La2AuIn8 in P4/mmm was studied in DFT (r2SCAN), where its interband imaginary permittivity ε″ at 0.5 eV equals 110, its interband imaginary permittivity ε″ at 0.75 eV equals 57, its interband imaginary permittivity ε″ at 1 eV equals 41, its interband imaginary permittivity ε″ at 1.25 eV equals 35, its interband imaginary permittivity ε″ at 1.5 eV equals 32 and its interband imaginary permittivity ε″ at 2 eV equals 23.
Within DFT (r2SCAN), Ag2InGa in R3m is found to have an interband imaginary permittivity ε″ at 0.5 eV of 84, an interband imaginary permittivity ε″ at 0.75 eV of 61, an interband imaginary permittivity ε″ at 1 eV of 42, an interband imaginary permittivity ε″ at 1.25 eV of 30, an interband imaginary permittivity ε″ at 1.5 eV of 22 and an interband imaginary permittivity ε″ at 2 eV of 15.
Within DFT (r2SCAN), Ba2Ir3CuSn4 in P-4m2 is found to have an interband imaginary permittivity ε″ at 3 eV of 7.7 and an interband imaginary permittivity ε″ at 5 eV of 7.7.
BaNi3Ge2 in C2/m was studied in DFT (r2SCAN), where its interband imaginary permittivity ε″ at 3 eV equals 7.9 and its interband imaginary permittivity ε″ at 5 eV equals 6.4.
Within DFT (r2SCAN), Zr3ZnN in Pm-3m is found to have an interband imaginary permittivity ε″ at 0.5 eV of 15, an interband imaginary permittivity ε″ at 0.75 eV of 30, an interband imaginary permittivity ε″ at 1 eV of 27, an interband imaginary permittivity ε″ at 1.25 eV of 25, an interband imaginary permittivity ε″ at 1.5 eV of 20 and an interband imaginary permittivity ε″ at 2 eV of 25.
Within DFT (r2SCAN), fcc iridium in Fm-3m is found to have an interband imaginary permittivity ε″ at 0.5 eV of 47, an interband imaginary permittivity ε″ at 0.75 eV of 51, an interband imaginary permittivity ε″ at 1 eV of 42, an interband imaginary permittivity ε″ at 1.25 eV of 37, an interband imaginary permittivity ε″ at 1.5 eV of 33 and an interband imaginary permittivity ε″ at 2 eV of 34.
Within DFT (r2SCAN), HfMnGa in P63/mmc is found to have an interband imaginary permittivity ε″ at 3 eV of 14 and an interband imaginary permittivity ε″ at 5 eV of 8.9.
PdTi3S6 in P-31c was studied in DFT (r2SCAN), where its interband imaginary permittivity ε″ at 0.5 eV equals 31, its interband imaginary permittivity ε″ at 0.75 eV equals 26, its interband imaginary permittivity ε″ at 1 eV equals 22, its interband imaginary permittivity ε″ at 1.25 eV equals 15, its interband imaginary permittivity ε″ at 1.5 eV equals 12 and its interband imaginary permittivity ε″ at 2 eV equals 12.
YCoAl4 in Cmcm was studied in DFT (r2SCAN), where its interband imaginary permittivity ε″ at 0.5 eV equals 45, its interband imaginary permittivity ε″ at 0.75 eV equals 45, its interband imaginary permittivity ε″ at 1 eV equals 38, its interband imaginary permittivity ε″ at 1.25 eV equals 31, its interband imaginary permittivity ε″ at 1.5 eV equals 25 and its interband imaginary permittivity ε″ at 2 eV equals 20.
Within DFT (r2SCAN), Nb4MoRh5 in Pmmm is found to have an interband imaginary permittivity ε″ at 0.5 eV of 70, an interband imaginary permittivity ε″ at 0.75 eV of 29, an interband imaginary permittivity ε″ at 1 eV of 22, an interband imaginary permittivity ε″ at 1.25 eV of 26, an interband imaginary permittivity ε″ at 1.5 eV of 30 and an interband imaginary permittivity ε″ at 2 eV of 38.
Y2Pt6ZnB in R-3m was studied in DFT (r2SCAN), where its interband imaginary permittivity ε″ at 3 eV equals 13 and its interband imaginary permittivity ε″ at 5 eV equals 6.5.
Ca4CuAu in C2/c was studied in DFT (r2SCAN), where its interband imaginary permittivity ε″ at 0.5 eV equals 83, its interband imaginary permittivity ε″ at 0.75 eV equals 51, its interband imaginary permittivity ε″ at 1 eV equals 30, its interband imaginary permittivity ε″ at 1.25 eV equals 18, its interband imaginary permittivity ε″ at 1.5 eV equals 12 and its interband imaginary permittivity ε″ at 2 eV equals 7.8.
Sc4AuZnGa2 in R-3m was studied in DFT (r2SCAN), where its interband imaginary permittivity ε″ at 0.5 eV equals 51, its interband imaginary permittivity ε″ at 0.75 eV equals 24, its interband imaginary permittivity ε″ at 1 eV equals 24, its interband imaginary permittivity ε″ at 1.25 eV equals 21, its interband imaginary permittivity ε″ at 1.5 eV equals 22 and its interband imaginary permittivity ε″ at 2 eV equals 18.
Y3Ni2Si2 in Immm was studied in DFT (r2SCAN), where its interband imaginary permittivity ε″ at 0.5 eV equals 43, its interband imaginary permittivity ε″ at 0.75 eV equals 43, its interband imaginary permittivity ε″ at 1 eV equals 41, its interband imaginary permittivity ε″ at 1.25 eV equals 26, its interband imaginary permittivity ε″ at 1.5 eV equals 26 and its interband imaginary permittivity ε″ at 2 eV equals 14.
Within DFT (r2SCAN), NiIr2Ge4 in C2/m is found to have an interband imaginary permittivity ε″ at 3 eV of 15 and an interband imaginary permittivity ε″ at 5 eV of 12.
Mg2HfPd3 in Cmmm was studied in DFT (r2SCAN), where its interband imaginary permittivity ε″ at 3 eV equals 8.9 and its interband imaginary permittivity ε″ at 5 eV equals 6.9.